Computed values

CrN2 (P-6m2) / r²SCAN+SOC / SOC-induced valence-band spin splitting: 56 meV / conduction band spin-splitting energy: 2 meV
CsSrCuBr4 (P21/m) / r²SCAN+SOC / SOC-induced valence-band spin splitting: 0.00 meV / valence-band linear Rashba/Dresselhaus spin-splitting coefficient: 0.00 eV Å / conduction band spin-splitting energy: 0.00 meV / spin-splitting parameter α of the conduction band: 0.00 eV Å
Fr2PCl5 (I4mm) / r²SCAN+SOC / SOC-induced valence-band spin splitting: 0.00 meV / conduction band spin-splitting energy: 0.00 meV
NaSr2AlP3 (C2/m) / r²SCAN+SOC / SOC-induced valence-band spin splitting: 0.00 meV / valence-band linear Rashba/Dresselhaus spin-splitting coefficient: 0.00 eV Å / conduction band spin-splitting energy: 0.00 meV / spin-splitting parameter α of the conduction band: 0.00 eV Å
TlAc(BO3)2 (C2/c) / r²SCAN+SOC / SOC-induced valence-band spin splitting: 0.00 meV / valence-band linear Rashba/Dresselhaus spin-splitting coefficient: 0.00 eV Å / conduction band spin-splitting energy: 0.00 meV / spin-splitting parameter α of the conduction band: 0.00 eV Å
CaCu2S2 (I41/amd) / r²SCAN+SOC / SOC-induced valence-band spin splitting: 0.00 meV / valence-band linear Rashba/Dresselhaus spin-splitting coefficient: 0.00 eV Å / conduction band spin-splitting energy: 0.00 meV / spin-splitting parameter α of the conduction band: 0.00 eV Å
Sr2Sn(OH)8 (P21/c) / r²SCAN+SOC / SOC-induced valence-band spin splitting: 0.00 meV / valence-band linear Rashba/Dresselhaus spin-splitting coefficient: 0.00 eV Å / conduction band spin-splitting energy: 0.00 meV / spin-splitting parameter α of the conduction band: 0.00 eV Å
CaTi(PO4)2 (C2/c) / r²SCAN+SOC / SOC-induced valence-band spin splitting: 0.00 meV / valence-band linear Rashba/Dresselhaus spin-splitting coefficient: 0.00 eV Å / conduction band spin-splitting energy: 0.00 meV / spin-splitting parameter α of the conduction band: 0.00 eV Å
AgUVO6 (P21/c) / r²SCAN+SOC / SOC-induced valence-band spin splitting: 0.00 meV / valence-band linear Rashba/Dresselhaus spin-splitting coefficient: 0.00 eV Å / conduction band spin-splitting energy: 0.00 meV / spin-splitting parameter α of the conduction band: 0.00 eV Å
Bi3SbTe6 (P21/m) / r²SCAN+SOC / SOC-induced valence-band spin splitting: 0.00 meV / valence-band linear Rashba/Dresselhaus spin-splitting coefficient: 0.00 eV Å / conduction band spin-splitting energy: 0.00 meV / spin-splitting parameter α of the conduction band: 0.00 eV Å
TlSnPS4 (Pna21) / r²SCAN+SOC / SOC-induced valence-band spin splitting: 0.00 meV / conduction band spin-splitting energy: 0.00 meV
Cs2PdAs2 (Cmcm) / r²SCAN+SOC / SOC-induced valence-band spin splitting: 0.00 meV / valence-band linear Rashba/Dresselhaus spin-splitting coefficient: 0.00 eV Å / conduction band spin-splitting energy: 0.00 meV / spin-splitting parameter α of the conduction band: 0.00 eV Å
Pb8O3(B2O5)(BO3)2 (Aea2) / r²SCAN+SOC / SOC-induced valence-band spin splitting: 0.00 meV / conduction band spin-splitting energy: 25 meV / spin-splitting parameter α of the conduction band: 0.26 eV Å
BeAsH (Pmc21) / r²SCAN+SOC / SOC-induced valence-band spin splitting: 0.00 meV / valence-band linear Rashba/Dresselhaus spin-splitting coefficient: 0.11 eV Å / conduction band spin-splitting energy: 0.00 meV
Cs2Li2SnCl6 (C2/m) / r²SCAN+SOC / SOC-induced valence-band spin splitting: 0.00 meV / valence-band linear Rashba/Dresselhaus spin-splitting coefficient: 0.00 eV Å / conduction band spin-splitting energy: 0.00 meV / spin-splitting parameter α of the conduction band: 0.00 eV Å
ordered W0.25Mo0.75Se0.5S1.5 (P-6m2) / r²SCAN+SOC / SOC-induced valence-band spin splitting: 430 meV / conduction band spin-splitting energy: 2 meV
lithium indium tungstate (C2/c) / r²SCAN+SOC / SOC-induced valence-band spin splitting: 0.00 meV / valence-band linear Rashba/Dresselhaus spin-splitting coefficient: 0.00 eV Å / conduction band spin-splitting energy: 0.00 meV / spin-splitting parameter α of the conduction band: 0.00 eV Å
CdZn2F6 (C2/m) / r²SCAN+SOC / SOC-induced valence-band spin splitting: 0.00 meV / valence-band linear Rashba/Dresselhaus spin-splitting coefficient: 0.00 eV Å / conduction band spin-splitting energy: 0.00 meV / spin-splitting parameter α of the conduction band: 0.00 eV Å
IrSbSe (P21/c) / r²SCAN+SOC / SOC-induced valence-band spin splitting: 0.00 meV / valence-band linear Rashba/Dresselhaus spin-splitting coefficient: 0.00 eV Å / conduction band spin-splitting energy: 0.00 meV / spin-splitting parameter α of the conduction band: 0.00 eV Å
Ag5(PO4)Te (P4/nmm) / r²SCAN+SOC / SOC-induced valence-band spin splitting: 0.00 meV / valence-band linear Rashba/Dresselhaus spin-splitting coefficient: 0.00 eV Å / conduction band spin-splitting energy: 0.00 meV / spin-splitting parameter α of the conduction band: 0.00 eV Å
C26H10F2N4Se2 (P-1) / r²SCAN+SOC / SOC-induced valence-band spin splitting: 0.00 meV / valence-band linear Rashba/Dresselhaus spin-splitting coefficient: 0.00 eV Å / conduction band spin-splitting energy: 0.00 meV / spin-splitting parameter α of the conduction band: 0.00 eV Å
Ba2BiTaO6 (C2/m) / r²SCAN+SOC / SOC-induced valence-band spin splitting: 0.00 meV / valence-band linear Rashba/Dresselhaus spin-splitting coefficient: 0.00 eV Å / conduction band spin-splitting energy: 0.00 meV / spin-splitting parameter α of the conduction band: 0.00 eV Å